According to r²SCAN with HSE06 band edges, O_{F} in Ba1 F8 Sr3 [Pm-3m] has a transition level above valence band (+2/+1) of 0.62 eV, a transition level below conduction band (+2/+1) of 8.01 eV, a transition level above valence band (+1/0) of 1.80 eV, a transition level below conduction band (+1/0) of 6.83 eV, a transition level above valence band (0/-1) of 4.39 eV and a transition level below conduction band (0/-1) of 4.24 eV.
According to r2SCAN, the F_{O}-N_{O} complex in zircon-type HfSiO4 has a transition level above valence band (+3/+2) of -0.11 eV, a transition level above valence band (+2/+1) of 0.10 eV and a transition level above valence band (+1/0) of 1.34 eV.
According to r²SCAN+rVV10 with HSE06 band edges, Ag_{In} in Ag1 In1 Se1 Te1 [Cc] (remark: further charges may be stable) has a transition level above valence band (-1/-2) of 0.85 eV and a transition level below conduction band (-1/-2) of 0.07 eV.
At the HSE06 level, Pr_{i} in aragonite-type PrBO3 (remark: 4f levels left out) shows a transition level above valence band (+3/+2) of 3.89 eV, a transition level below conduction band (+3/+2) of 2.46 eV, a transition level above valence band (+2/+1) of 4.64 eV, a transition level below conduction band (+2/+1) of 1.71 eV, a transition level above valence band (+1/0) of 4.81 eV and a transition level below conduction band (+1/0) of 1.54 eV.
According to HSE06, La_{Sr} in O6 Sr3 W1 [R-3] (remark: further charges may be stable) has a transition level above valence band (+1/0) of 4.08 eV and a transition level below conduction band (+1/0) of 0.65 eV.
At the r²SCAN with HSE06 band edges level, Ga_{Si} in FeSi-type RuSi [P2_13] shows a transition level above valence band (0/-1) of 0.01 eV and a transition level below conduction band (0/-1) of 0.73 eV.
At the r²SCAN with HSE06 band edges level, V_{Zn} in Mg1 Se8 Zn7 [F-43m] (at (0.5, 0.5, 0.5) on the 4b Wyckoff position) shows a transition level above valence band (-1/-2) of 1.10 eV and a transition level below conduction band (-1/-2) of 1.39 eV.
According to r²SCAN with HSE06 band edges, N_{O} in Mg3 O6 Te1 [R3] (at (0.04, 0.7, 0.77) on the 9b Wyckoff position) has a transition level above valence band (+1/0) of 1.38 eV, a transition level below conduction band (+1/0) of 3.66 eV, a transition level above valence band (0/-1) of 3.04 eV and a transition level below conduction band (0/-1) of 1.99 eV.
At the DD-RSH-CAM level, Cl on C's site in B4C [Cm] (site 2a at 0.57 0 0.92) shows a transition level above valence band (0/-2) of 3.22 eV and a transition level below conduction band (0/-2) of 0.80 eV.
According to DD-RSH-CAM, Mo_{As} in tilasite (CaMg(AsO4)F) has a transition level above valence band (+1/0) of 5.61 eV and a transition level below conduction band (+1/0) of 3.22 eV.
According to HSE06, F_{O} in Ba1 F4 Ge1 O1 [Pbcm] has a transition level above valence band (+1/-1) of 4.44 eV and a transition level below conduction band (+1/-1) of 1.84 eV.
According to HSE06, F_{O} in Mg3 O4 Zn1 [P4/mmm] (2g site at (0, 0, 0.25)) has a transition level above valence band (+1/0) of 4.49 eV and a transition level below conduction band (+1/0) of 0.03 eV.
According to r²SCAN+rVV10 with HSE06 band edges, S on O's site in V2O5 [C2/m] (site 4i at 0.15 0 0.48) (remark: further charges may be stable) has a transition level above valence band (+4/+2) of 2.28 eV, a transition level below conduction band (+4/+2) of 0.86 eV, a transition level above valence band (+2/0) of 2.38 eV and a transition level below conduction band (+2/0) of 0.76 eV.
According to HSE06, S_{i} in Mg1 S4 Zn3 [I-42m] has a transition level above valence band (+2/+1) of 0.42 eV, a transition level below conduction band (+2/+1) of 3.19 eV, a transition level above valence band (+1/0) of 0.46 eV, a transition level below conduction band (+1/0) of 3.16 eV, a transition level above valence band (0/-2) of 3.38 eV and a transition level below conduction band (0/-2) of 0.24 eV.
At the r²SCAN with HSE06 band edges level, interstitial Se in CdZn3Se4 [P-43m] shows a transition level above valence band (+1/0) of 0.46 eV and a transition level below conduction band (+1/0) of 1.64 eV.
At the r²SCAN with HSE06 band edges level, Zr_{Y} in B1 O2 Se1 Y1 [Cmc2_1] shows a transition level above valence band (+1/0) of 2.15 eV, a transition level below conduction band (+1/0) of 1.13 eV, a transition level above valence band (0/-1) of 2.93 eV and a transition level below conduction band (0/-1) of 0.36 eV.
At the DD-RSH-CAM level, N_{S} in Cd1 Li2 S4 Sn1 [Pmn2_1] (2a (0, 0.68, 0.63)) shows a transition level above valence band (+3/+2) of 0.60 eV, a transition level below conduction band (+3/+2) of 3.30 eV, a transition level above valence band (0/-1) of 2.14 eV and a transition level below conduction band (0/-1) of 1.76 eV.
According to HSE06, H_{i} in monoclinic Cu2SiS3 [Cc] has a transition level above valence band (+1/-1) of 0.89 eV and a transition level below conduction band (+1/-1) of 1.56 eV.
At the DD-RSH-CAM level, V_{Li} in Al1 H6 K2 Li1 [R-3m] (remark: further charges may be stable) shows a transition level above valence band (+1/-1) of 2.60 eV and a transition level below conduction band (+1/-1) of 2.55 eV.
According to r2SCAN, Mg on La's site in amorphous La2Hf2O7 (mean over sites) (remark: the same calculation in HSE06 failed its lab check; a learned potential made the glass) has a transition level above valence band (0/-1) of 0.22 eV.
According to r²SCAN with HSE06 band edges, Mg_{Y} in Hf2 O5 Se2 Y2 [I4/mmm] (remark: further charges may be stable) has a transition level above valence band (0/-1) of 0.13 eV and a transition level below conduction band (0/-1) of 2.97 eV.
According to r²SCAN with HSE06 band edges, O_{P} in As1 Mg1 P1 Si1 [Cc] has a transition level above valence band (+1/0) of 1.04 eV, a transition level below conduction band (+1/0) of 0.82 eV, a transition level above valence band (0/-1) of 1.38 eV and a transition level below conduction band (0/-1) of 0.49 eV.
At the HSE06 level, Hf vacancy in CaHfS3 [Pnma] shows a transition level above valence band (+4/+2) of 0.32 eV, a transition level below conduction band (+4/+2) of 2.02 eV, a transition level above valence band (+2/0) of 0.57 eV, a transition level below conduction band (+2/0) of 1.77 eV, a transition level above valence band (0/-4) of 1.23 eV and a transition level below conduction band (0/-4) of 1.11 eV.
At the r2SCAN level, the Al_{Si}-Si_{C} complex in 4H-SiC shows a transition level above valence band (+1/0) of 0.38 eV and a transition level above valence band (0/-1) of 1.11 eV.